Calculated properties

crystal; space group; system; theory; result
MoIr3Al2; P4/mmm; -; HSE12s; DOS within ~0.4 eV of EF 0.190 states/eV per atom
BaTaRuAs2; I-4m2, no. 119; antimony replacing arsenic, 1-in-10 replacement; MS0; DOS within ~0.4 eV of EF 0.484 states/eV per atom
Pt2NiGa; I4/mmm, no. 139; -; LDA; "DOS within ~0.4 eV of EF 1.067 states/eV per atom; spin polarisation near the Fermi level -9.54 %; maximum spin magnetic moment on a single atom 0.150 μ_B"
SrIrNiZn; R3m, no. 160; neutral vacancy on the strontium sublattice, calculated in a cell of 32 atoms; r2SCAN; DOS within ~0.4 eV of EF 0.651 states/eV per atom
HfFe6Ga6; Immm; neutral Hf-on-Fe antisite (site 2 of 2), 26-atom cell; PBEsol; "DOS within ~0.4 eV of EF 0.606 states/eV per atom; spin polarisation near the Fermi level -24.43 %; total magnetization of the cell 17.89 μ_B; maximum spin magnetic moment on a single atom 1.928 μ_B"
rock-salt niobium carbide; Fm-3m, no. 225; scandium replacing niobium, 1-in-16 replacement; r2SCAN+SOC; DOS within ~0.4 eV of EF 0.350 states/eV per atom
LaPdAgSn2; P4/nmm, no. 129; neutral vacancy on the palladium sublattice, calculated in a cell of 30 atoms; MGGAC; DOS within ~0.4 eV of EF 0.425 states/eV per atom
ZrNiCuAl; P-3m1, no. 164; mercury replacing aluminum (next to 6 Ni), 1-in-8 replacement; WC; DOS within ~0.4 eV of EF 0.582 states/eV per atom
MgIn7La4Pt2Li2; P1, no. 1; -; HSE06; DOS within ~0.4 eV of EF 0.513 states/eV per atom
Ru2CuPtO8; Immm, no. 71; -; HSE06; DOS within ~0.4 eV of EF 0.255 states/eV per atom
Ta2MnPd9; P4/mmm, no. 123; -; HSE06; "DOS within ~0.4 eV of EF 0.315 states/eV per atom; spin polarisation near the Fermi level 16.41 %; maximum spin magnetic moment on a single atom 4.544 μ_B"
La8PtAs3Te4; R-3m; neutral Te interstitial, 32-atom cell; r2SCAN; DOS within ~0.4 eV of EF 0.509 states/eV per atom
Cs2RuI6; Fm-3m, no. 225; -; r2SCAN-L; "DOS within ~0.4 eV of EF 0.673 states/eV per atom; spin polarisation near the Fermi level -64.95 %; maximum spin magnetic moment on a single atom 1.353 μ_B"
Hf3TaS2Te5Se; Pm, no. 6; +1.5% isotropic strain within the (010) plane; r2SCAN+D3(BJ); "DOS within ~0.4 eV of EF 0.373 states/eV per atom; strain energy 2.625 meV per atom; mean in-plane stress σ∥ (positive = tensile) 0.972 GPa"
Zr4Zn2In5; P2/m, no. 10; mercury replacing zinc, 16.7% Hg-doped; LDA; DOS within ~0.4 eV of EF 0.508 states/eV per atom
Au14CuGe; Amm2; neutral Ge-on-Au antisite (site 4 of 7), 32-atom cell; LDA; DOS within ~0.4 eV of EF 0.324 states/eV per atom